Computed values

r2SCAN run on Ta4W3BH (space group #38) finished: cell volume V (Z = 2) = 260.8 Å³, volume per atom = 14.49 Å³
CHGNet 0.3.0 (machine-learned potential) run on diamond-cubic Ge (space group Fd-3m) finished: volume of the conventional unit cell (8 atoms) = 190.9 Å³
PET-OMAD-S (machine-learned potential) run on Hf2ZrBC2 (space group P3m1) finished: unit cell volume = 77.39 Å³, number of formula units Z = 1
r2SCAN run on Mg2IrIn (space group #194) finished: volume of the conventional unit cell = 153.4 Å³, number of atoms in the cell = 8
vdW-DF2 run on V5Al (space group #65) finished: volume of the conventional unit cell = 171.8 Å³, number of formula units Z = 2
r2SCAN run on Mg2SeTe (space group #122) finished: volume of the conventional unit cell = 477.0 Å³, number of formula units Z = 4, volume per atom = 29.81 Å³
r2SCAN run on PdHfS2 (space group #62) finished: cell volume V (16 atoms) = 296.2 Å³, volume per atom = 18.51 Å³
PBEsol run on PdAg5Sn2 (space group #156) finished: cell volume V (Z = 1) = 147.2 Å³
PBEsol run on BST50 (BaSrTi2O6) (space group #25) (remark: doubtful: the cell's symmetry or starting geometry may have kept it from a lower structure) finished: unit cell volume = 123.1 Å³, number of atoms in the cell = 10
r2SCAN run on YBiO2S (space group #156) finished: volume of the unit cell = 87.39 Å³, number of atoms in the cell = 5, volume per atom = 17.48 Å³
r2SCAN+SOC run on Ta6FeP2 (space group P-62m) finished: unit cell volume = 140.3 Å³, number of formula units Z = 1
r2SCAN run on Sc4NiTe (space group Pnma) finished: unit cell volume = 505.7 Å³, number of atoms in the cell = 24